First-principles data

A P vacancy (VP) in ordered In0.25Al0.75P in P-43m (at the chemical potential limit most favorable to the defect) was studied in r2SCAN with HSE06 band edges, where its ΔEf(q = -3) with the Fermi energy at the VBM equals 10.03 eV.
Within r2SCAN+rVV10 with HSE06 band edges, O on P's site in Sr2GaSiP in P21/m (in the growth that favours it most) (remark: further charges may be stable) is found to have a ΔEf(q = +1) with the Fermi energy at the VBM of 0.65 eV and a ΔEf(q = 0) with the Fermi energy at the VBM of 1.07 eV.
Tm substituting for Sr (TmSr) in Sr3GeO in Pnma (Wyckoff 4c, x = 0.01, y = 0.25, z = 0.06, in the chemical potential limit that most favors the defect) was studied in r2SCAN+rVV10 with HSE06 band edges (remark: further charges may be stable), where its ΔEf(q = +1) with the Fermi energy at the VBM equals 0.51 eV and its ΔEf(q = 0) with the Fermi energy at the VBM equals 1.24 eV.
A Se-on-Br antisite defect (SeBr) in Ba2AsSe3Br in Pnma (at the chemical potential limit most favorable to the defect) was studied in r2SCAN+rVV10 with HSE06 band edges (remark: further charges may be stable), where its ΔEf(q = +1) with the Fermi energy at the VBM equals 1.61 eV, its ΔEf(q = 0) with the Fermi energy at the VBM equals 0.62 eV and its ΔEf(q = -1) with the Fermi energy at the VBM equals 1.10 eV.
Within r2SCAN+rVV10 with HSE06 band edges, a Cd vacancy (VCd) in ordered Cd0.5Zn0.5Se in P-4m2 (at the chemical potential limit most favorable to the defect) (remark: further charges may be stable) is found to have a ΔEf(q = +2) with the Fermi energy at the VBM of 1.68 eV, a ΔEf(q = +1) with the Fermi energy at the VBM of 2.22 eV, a ΔEf(q = 0) with the Fermi energy at the VBM of 2.23 eV, a ΔEf(q = -1) with the Fermi energy at the VBM of 2.40 eV and a ΔEf(q = -2) with the Fermi energy at the VBM of 3.28 eV.
An O vacancy (VO) in Mg2ZnO3 in P-3m1 (2d position, fractional coordinates 1/3, 2/3, 0.83, growth conditions that best promote this defect) was studied in r2SCAN with HSE06 band edges (remark: further charges may be stable), where its ΔEf(q = +2) with the Fermi energy at the VBM equals -3.26 eV, its ΔEf(q = +1) with the Fermi energy at the VBM equals -0.60 eV and its ΔEf(q = 0) with the Fermi energy at the VBM equals 2.37 eV.
Tm incorporated on the Cu sublattice in Cu2HfTe2S in #12 (4i site at (0.05, 0, 0.14), under the growth conditions most favorable for the defect) was studied in r2SCAN with HSE06 band edges, where its ΔEf(q = +2) with the Fermi energy at the VBM equals 1.80 eV, its ΔEf(q = +1) with the Fermi energy at the VBM equals 2.09 eV and its ΔEf(q = 0) with the Fermi energy at the VBM equals 2.47 eV.
Pr on Na's site in Na3As in P63/mmc (site 4f at 1/3 2/3 0.58, in the growth that favours it most) was studied in r2SCAN with HSE06 band edges (remark: further charges may be stable), where its ΔEf(q = +2) with the Fermi energy at the VBM equals -1.08 eV, its ΔEf(q = +1) with the Fermi energy at the VBM equals -0.38 eV and its ΔEf(q = 0) with the Fermi energy at the VBM equals 0.36 eV.